Simulation summary

1. BrHoSe (space group Pmmn): the free ion's multiplets 300 K effective moment of the f-block ion in the free-ion limit 10.5 μ_B